Calculated properties

rhombohedral HgLi₄Rh₂Si [R3m] by PET-OMAD-S (machine-learned potential) => cell volume V (hexagonal axes, 24 atoms) 321.8 Å³
monoclinic OS₃V₂ [Pm] by r2SCAN+rVV10 => cell volume V 1203 Å³, number of atoms in the cell 78
ecandrewsite (zinc metatitanate) by DFT-r2SCAN => cell volume V (hexagonal axes) 309.0 Å³, number of atoms in the cell 30
orthorhombic FHMnO [Cmc2₁] by DFT-PBEsol => cell volume V 173.4 Å³, number of atoms in the cell 16